Calculated properties

| Compound | Symmetry | Case | Theory | Remark | Result |
|---|---|---|---|---|---|
| Ca2ZnSi3 | Imm2 | - | r²SCAN | - | ρλ product along the least favorable axis 25.4 ×10⁻¹⁶ Ω m² |
| Sb2OSe2 | Cmc21 | - | r²SCAN | - | density of states effective mass for electrons 0.43 m_0; conduction band effective density of states N_c at 300 K 7.2e+18 cm^-3; energy separation to the next conduction band 0.84 eV; effective mass of a hole (m*_h) 0.58 m_0; hole density-of-states effective mass 0.89 m_0; valence-band effective DOS at 300 K 2.1e+19 cm^-3 |
| YAu | Cmcm | - | HSE12s | - | computed energy band gap 0.00 eV |
| Mg3Zn3Se5Te | P3m1 | keeping the Cd3Zn3Se5Te lattice | r²SCAN | - | median optical excitation energy 5.819 eV |
| La2HfN2Se2 | I4/mmm | holes | r2SCAN with spin–orbit coupling | The undoped crystal's own electrons and holes change the coefficient by 10 μV/K or more up to 10¹⁸ per cm³ at 900 K, and the second set's often at heavier doping and lower temperature too. Those values hang on the gap, and on giving electrons and holes the same relaxation time. r2SCAN usually makes a gap too narrow. HSE06 gives these bands a gap of 1.59 eV | absolute Seebeck coefficient S(T = 300 K) at doping level N = 1e+18 cm⁻³ 394 uV/K; absolute Seebeck coefficient S(T = 300 K) at doping level N = 1e+19 cm⁻³ 207 uV/K; absolute Seebeck coefficient S(T = 300 K) at doping level N = 1e+20 cm⁻³ 79 uV/K; absolute Seebeck coefficient S(T = 300 K) at doping level N = 1e+21 cm⁻³ 27 uV/K |
| BiRuSbO6(10-10) | P-31c | terminated by Sb (out of RuSb) over a half layer of O, a half layer of O, Ru (out of RuSb) and Bi2O4 | r²SCAN | - | mean of the two principal surface stresses (tension positive) 1.0 N/m |
| Sr3Fe2N4 | Pnna | - | r²SCAN | - | computed direct gap E_g^dir 1.32 eV |
| CH6Br3CaP | P1 | - | r2SCAN+rVV10 | - | formation energy relative to the convex hull 7 meV per atom; E_coh per atom 3.42 eV per atom; volumetric mass density 2.51 g/cc |
| ZnGa2Sn2 | P4/mbm | - | r²SCAN | - | average Bader volume of Zn 17.7 Å^3; average Bader volume of Ga 19.4 Å^3; average Bader volume of Sn 28.2 Å^3 |
| Bi2S3 | C2/m | - | r2SCAN+rVV10 | - | shortest Bi–S distance 2.66 Å |
| Cd4SnSe2Te3 | R3m | keeping the Pb4SnSe2Te3 lattice | GGA-PBEsol | - | computed energy band gap 0.00 eV |
| Sr3CdO4 | Pm-3m | - | HSE06 with spin-orbit coupling where it matters, at 300 K | - | valence-band DOS effective mass m_d* from HSE06 2.95 m_0 |
| MgCr4Se8 | F-43m | - | r²SCAN | - | largest atomic magnetic moment 2.82 Bohr magnetons; net magnetization 0.41 T; magnitude of the spin polarisation of the Fermi-level density of states 65 %; energy change from FM to the most stable non-FM ordering 52 meV per magnetic atom |
| LiSO3F | C2/m | - | r2SCAN+rVV10 | - | average on-site IFC (Li) 68 N/m; average on-site IFC (S) 1344 N/m; average on-site IFC (O) 422 N/m; average on-site IFC (F) 215 N/m |
| KAs4O6(N3) | P6/mmm | (0001)-oriented surface, terminated by a half layer of K over 3 O, from the bulk band edges | r²SCAN | - | surface ionization potential 4.94 eV |
| Ag2InGaTe4 | I-4 | - | HSE06 with spin–orbit coupling | - | intrinsic carrier density at 600 K 1e+15 cm^-3; intrinsic carrier density at 900 K 4.5e+16 cm^-3 |
| ZnSiN2(110) | Pca2_1 | - | r²SCAN | - | surface ionization potential 5.31 eV |
| YbRu2Si2 | I4/mmm | - | r²SCAN | - | principal component of the electric field gradient at the ruthenium site 8.05 ×10²¹ V/m²; EFG asymmetry parameter η at the Ru site 0.02; magnitude of C_Q(Ru) 89.5 MHz; highest zero-field quadrupole resonance frequency of the Ru nuclei 26.9 MHz; principal component of the electric field gradient at the silicon site 2.35 ×10²¹ V/m²; EFG asymmetry parameter η at the Si site 0.00 |
| Lu2Fe2O7 | Fd-3m | - | r2SCAN+U | - | average Bader volume of Lu 11.5 Å^3; average Bader volume of Fe 7.0 Å^3; average Bader volume of O 12.1 Å^3 |
| SnGe3Se3Te(11-20) | R3m | 8.1 Å thick film | r²SCAN | - | surface ionization potential 5.03 eV |
| NiAlCr4S8 | F-43m | - | r²SCAN | - | average QTAIM charge of Ni 0.63 e; average QTAIM charge of Al 2.34 e; average QTAIM charge of Cr 1.40 e; average QTAIM charge of S -1.07 e |
| amorphous Ga40In31Hf29 oxide | - | - | r2SCAN+rVV10 | a learned potential made the glass; this method failed its lab check; its conductivities tend to be low | Allen–Feldman thermal conductivity κ_AF at 300 K 0.787 W/(m K); thermal diffusivity coefficient at 300 K 0.314 mm²/s |
| Zn3BeS4 | R3m | - | r²SCAN | - | bulk modulus K 82 GPa |
| C2H5K2NO5S2 | P2_1/c | - | r2SCAN+rVV10 shifted to the HSE06 gap | - | refractive index n (λ → ∞) 1.66; electronic contribution to the dielectric constant 2.75; refractive index at 589 nm 1.68; Δn (long-wavelength limit) 0.109; optical birefringence at 589 nm 0.120; Abbe value 45 |
| Y6Ni2Ge | Immm | - | r²SCAN | - | ρλ product along the least favorable axis 35.2 ×10⁻¹⁶ Ω m²; spin polarization of the current 5 % |
| Cs3LiTi7O16 | P1 | Li vacancy, at the allowed chemical potentials that minimize its formation energy | r2SCAN with HSE06 band edges | further charges may be stable | formation energy (E_F = E_g/2) 0.78 eV |
| Cr3C2 | Cmcm | - | v2-sregTM | - | density of states within about 0.4 eV of the Fermi energy 0.782 states/eV per atom |
| Y2ScAl2 | P4/mbm | - | r²SCAN | - | principal component of the electric field gradient at the yttrium site 3.72 ×10²¹ V/m²; EFG asymmetry parameter η at the Y site 0.71; principal component of the electric field gradient at the scandium site 3.30 ×10²¹ V/m²; EFG asymmetry parameter η at the Sc site 0.00; magnitude of C_Q(Sc) 17.5 MHz; highest zero-field quadrupole resonance frequency of the Sc nuclei 3.76 MHz |
| RhCu2 | C2/m | - | MS1 | - | atomic volume 12.2 Å³ per atom |
| Mg6CrVO8 | P4/mmm | - | r²SCAN | - | E_f -2.69 eV per atom |
| La4SbTe7 | P-4m2 | Se atom occupying a Te lattice site (site 2 of 5), substitution level 1/14 | rev-vdW-DF2 | doubtful | density of states within about 0.4 eV of the Fermi energy 0.207 states/eV per atom |
| NbFe2Pt9 | P4/mmm | - | r²SCAN | metallic, and in good metals electrons carry most of the heat | bulk-to-shear modulus ratio 2.49; v_l 4.63 km s⁻¹; shear wave velocity 2.37 km s⁻¹; average sound velocity 2.65 km s⁻¹; Debye temp. 320 K; amorphous limit of the lattice thermal conductivity 0.86 W/(m K) |